Simulation summary

We ran DFT-PBEsol on RbCuS [I4/mmm] and found that its conduction-band effective mass is 0.61 mₑ.
When Cs2RbTl2Br7 [I4/mmm] is calculated with r2SCAN+rVV10, the Bader partial charge averaged over Cs sites is 0.87 e, the Bader partial charge averaged over Rb sites is 0.90 e, the Bader partial charge averaged over Tl sites is 0.88 e and the Bader partial charge averaged over Br sites is -0.63 e.
When Pd6Zn [R-3m] is calculated with DFT (r2SCAN), the real part of the dielectric function at 633 nm is -10 and the Im(ε) at 633 nm is 18.
We ran r2SCAN + spin-orbit coupling on cinnabar-type HgSe (remark: The undoped crystal's own electrons and holes change the coefficient by 10 μV/K or more up to 10¹⁸ per cm³ at 900 K, and the second set's often at heavier doping and lower temperature too. Those values hang on the gap, and on giving electrons and holes the same relaxation time. r2SCAN usually makes a gap too narrow. HSE06 gives these bands a gap of 1.40 eV) and found that its intrinsic a-axis conductivity per unit relaxation time (σ_a/τ) at T = 600 K is 0.00036 ×10¹⁸ per Ω m s, its intrinsic a-axis conductivity per unit relaxation time (σ_a/τ) at T = 900 K is 0.018 ×10¹⁸ per Ω m s, its conductivity-to-relaxation-time ratio (undoped, c direction, 600 K) is 0.00046 ×10¹⁸ per Ω m s and its conductivity-to-relaxation-time ratio (undoped, c direction, 900 K) is 0.022 ×10¹⁸ per Ω m s.
When La2AgAl7 [P-4m2] is calculated with DFT-PBEsol, the volume per atom is 20.6 Å³/atom.
When the (100) surface of NbPtPd4 [Cmmm] (3.9 Å film) is calculated with hybrid DFT (HSE06), the work function Φ is 4.82 eV.
We ran r2SCAN+rVV10 on ordered Cs0.5Rb0.5TlCl2 [P2/m] and found that its main component V_zz of the EFG tensor at Cs is -2.17 ×10²¹ V/m², its asymmetry parameter η of the Cs EFG tensor is 0.89, its Cs NQCC (absolute value) is 0.180 MHz, its highest zero-field quadrupole resonance frequency of the Cs nuclei is 0.035 MHz, its main component V_zz of the EFG tensor at Rb is -1.32 ×10²¹ V/m² and its asymmetry parameter η of the Rb EFG tensor is 0.63.
When Ca3InO4 [Fm-3m] is calculated with DFT (r2SCAN), the volume per atom is 14.1 Å³/atom.
We ran r2SCAN+rVV10 on Sc9As5O5 [P4/n] and found that its calculated density is 4.52 g/cm^3, its E_hull (compound itself excluded from the hull) is 46 meV atom⁻¹, its energy of cohesion is 6.08 eV per atom and its DOS(E_F) is 0.25 per eV per atom.
When ordered Ba0.25Sr0.5Ca0.25Se [P2/m] is calculated with r2SCAN+rVV10, the mean on-site interatomic force constant (IFC) for Ba is 93 N/m, the mean on-site interatomic force constant (IFC) for Sr is 76 N/m, the mean on-site interatomic force constant (IFC) for Ca is 53 N/m and the mean on-site interatomic force constant (IFC) for Se is 72 N/m.
When Pm-3m Ni3Si(100) on F-43m AlP(100) is calculated with r2SCAN+rVV10, the closest atomic contact across the interface is 2.14 angstrom and the interface dipole potential is -1.33 eV.
We ran optB88-vdW on Ta4Nb4NiPd3 [I4mm] (at 6 GPa) and found that its electronic density of states near the Fermi level (within about 0.4 eV) is 0.761 states/eV per atom.
When Ta4Pt5Pd [P4/mmm] (+3% uniaxial strain along [100]) is calculated with EAM (force field), the volume per atom is 16.3 Å³/atom.
When LiMg8Au6(0001) surface [R-3] is calculated with DFT (r2SCAN), the work function Φ is 3.42 eV.
When Y4Al3Sn [Pmm2] is calculated with DFT (r2SCAN), the volume per atom is 26.0 Å³/atom.
We ran DD-RSH-CAM on Li_Sr in SrLaMgTaO6 [Pc] and found that its acceptor ionization energy (-1/0) is 1.96 eV and its E_CBM - E(-1/0) is 5.22 eV.
We ran r2SCAN+U on rutile VO2 [P42/mnm] and found that its calculated density is 4.64 g/cm^3. Measurements on VO2 (P42/mnm) find a density of 4.67 g/cm³ (rutile).
We ran DFT (r2SCAN) on YCo6Ge6 [Immm] and found that its worst-axis ρ_0λ is 79.0 ×10⁻¹⁶ Ω m².
We ran DFT (r2SCAN) on Sr3HgIn [Cmcm] and found that its ε″ (interband, 0.5 eV) is 84, its ε″ (interband, 0.75 eV) is 53, its ε″ (interband, 1 eV) is 30, its ε″ (interband, 1.25 eV) is 19, its ε″ (interband, 1.5 eV) is 15 and its ε″ (interband, 2 eV) is 7.9.
When FePt2Ni [P4/mmm] (-0.75% uniaxial strain along [001]) is calculated with MACE-MPA-0 (machine-learned potential), the lowest optical-branch frequency at the BZ center (negative for an imaginary mode) is 106.6 1/cm.
When α-Si3N4 [P31c] (at 600 K) is calculated with DFT (r2SCAN), the lattice thermal conductivity (k_L) is 57 W m-1 K-1, the isotope-pure lattice thermal conductivity (LTC) is 58 W m-1 K-1, the polycrystalline lattice thermal conductivity (100 nm grain size) is 22 W m-1 K-1, the lattice thermal diffusivity (D_lat) is 18 mm²/s, the C_V is 3.23 MJ/(m³ K) and the anharmonic linewidth/frequency (heat-capacity-weighted, %) is 0.48.
We ran r2SCAN+rVV10 with HSE06 band edges on cubic CaF2(111) deposited on layered antiperovskite Na4OI2(001) and found that its VBO (CaF2 − Na4OI2) is -4.86 eV and its CBO (CaF2 − Na4OI2) is 0.91 eV.
We ran DFT (r2SCAN) on Sc4RhPdGa2 [R-3m] (remark: metallic, and in good metals electrons carry most of the heat) and found that its Pugh's ductility index (B/G) is 2.76, its v_l is 5.15 km s⁻¹, its S-wave velocity V_S is 2.55 km s⁻¹, its mean sound speed is 2.86 km s⁻¹, its Debye temperature is 325 K and its amorphous limit of the lattice thermal conductivity is 0.83 W m-1 K-1.
When KInBr3 [R3] (on the lattice of KInCl3) is calculated with DFT (r2SCAN), the conduction-band effective mass is 0.37 mₑ.